Computed values

1. Ta₈Ti in I4/mmm, (110) surface plane: the study of adsorption in HSE06+D4 (starting from r2SCAN's structures) adsorption energy of O by HSE06+D4 -3.13 eV